Calculated properties

At the DFT-r2SCAN level, La2PtH4O2 in No. 64 shows a total magnetic moment per atom of 0.00 μB per atom. At the DFT-PBEsol level, zinc-blende aluminum arsenide (at 1 GPa) shows a hole effective mass (harmonic mean over directions) of 0.237 m0. According to DFT-PBEsol, MgTiRh6B in F-43m has a total magnetic moment per atom of 0.00 μB per atom. At the DFT-r2SCAN level, Rb2Li2HfSe4 in C222 shows a crystallographic density D_x of 4.17 g cm⁻³ and an atomisation energy per atom of 3.86 eV atom⁻¹.